DFT results

Q: What does PET-OMat-S (machine-learned potential) give for Ti3WCN (space group Imm2)?
A: The unit-cell volume is 153.9 Å³ and the number of atoms in the cell is 12.

Task: estimate the GFN1-xTB (tight binding) result for In5ScN6 (space group Cm).
Answer: volume of the conventional unit cell 347.4 Å³ and number of formula units Z 2

Task: estimate the MACE-MPA-0 (machine-learned potential) result for Ca4O7SeSn2 (space group Pm, no. 6).
Answer: unit cell volume 211.9 Å³ and number of formula units Z 1

Q: What does r2SCAN give for Li7Pd2 (space group P-3m1, no. 164)?
A: The volume of the conventional unit cell (9 atoms) is 134.0 Å³.

Q: What does r2SCAN give for Ni2Si (space group P4/nmm, no. 129)?
A: The unit-cell volume is 67.42 Å³ and the number of atoms in the cell is 6.

Task: estimate the PBEsol result for Ba3OSi (space group Imma, no. 74).
Answer: volume of the conventional unit cell (20 atoms) 590.3 Å³

Task: estimate the r2SCAN result for Mg3CuGa3 (space group Imm2).
Answer: unit cell volume (Z = 2) 248.6 Å³ and volume per atom 17.76 Å³

Task: estimate the r2SCAN result for CuHf5Ru4 (space group P4/mmm, no. 123).
Answer: unit cell volume 168.6 Å³, number of formula units Z 1 and volume per atom 16.86 Å³

Task: estimate the LDA result for Cd3P3S2Sc3Se (space group Cm, no. 8).
Answer: unit cell volume (24 atoms) 598.0 Å³

Q: What does PET-MAD-S 1.6 (machine-learned potential) give for AuGaTe2 (space group R-3m, no. 166)?
A: The cell volume V (hexagonal axes) is 294.4 Å³ and the number of formula units Z is 3.

Q: What does HSE06 give for B2CuLa2N2Rh (space group P-4m2, no. 115)?
A: The cell volume (Z = 1) is 109.6 Å³.

Q: What does r2SCAN give for FNSr2 (space group I41/amd, no. 141)?
A: The volume of the unit cell (16 atoms) is 302.9 Å³ and the volume per atom is 18.93 Å³.

Task: estimate the PET-OMat-S (machine-learned potential) result for Sn3Ge5S2Se4Te2 (space group I4mm).
Answer: volume of the unit cell 846.3 Å³ and number of formula units Z 2

Task: estimate the r2SCAN+U result for CoFe3O16Rh8 (space group Cm, no. 8).
Answer: unit cell volume 627.8 Å³, number of atoms in the cell 56 and volume per atom 11.21 Å³

Task: estimate the PBE result for SiTe2Ti4 (space group I4/mcm, no. 140).
Answer: cell volume 524.2 Å³ and number of atoms in the cell 28

Task: estimate the PBEsol+D3(BJ) result for Bi4P2Se3 (space group P-3m1, no. 164).
Answer: unit cell volume (Z = 1) 225.7 Å³ and volume per atom 25.07 Å³